Computed values

AgHgSBr (space group Pmma)
functional: r2SCAN+rVV10
electron DOS mass mde: 0.33 m0
electron effective density of states (Nc) at room temperature: 4.7e+18 cm⁻³
energy difference between the first and second conduction bands: 0.89 eV
hole mass: 1.8 m0
valence-band density-of-states effective mass: 3.9 m0
effective valence band density of states (300 K): 2e+20 cm⁻³

marcasite-type RuSb2, Te substituting for Sb (Te_Sb), in the growth limit that most favours this defect
functional: r2SCAN with HSE06 band edges
remark: further charges may be stable
defect formation energy at the valence band maximum (q = +1): -0.16 eV

Ca11Al14O32 (space group C2), Sm on Ca's site, site 4c at 0.13 0.36 0.39, in the growth that favours it most
functional: r2SCAN with HSE06 band edges
defect formation energy at the valence band maximum (q = +1): -3.69 eV
defect formation energy at the valence band maximum (q = 0): 1.21 eV

Zn0.875Cd0.125Se0.0625Te0.9375–Hg0.6875Zn0.3125S0.4375Te0.5625 heterointerface, strained to GaSb (001)
functional: HSE06+SOC
Ec(Hg0.6875Zn0.3125S0.4375Te0.5625) - Ec(Zn0.875Cd0.125Se0.0625Te0.9375): -1.414 eV
Ev(Zn0.875Cd0.125Se0.0625Te0.9375) - Ev(Hg0.6875Zn0.3125S0.4375Te0.5625): 0.050 eV
calculated band gap of Zn0.875Cd0.125Se0.0625Te0.9375: 1.775 eV
calculated band gap of Hg0.6875Zn0.3125S0.4375Te0.5625: 0.412 eV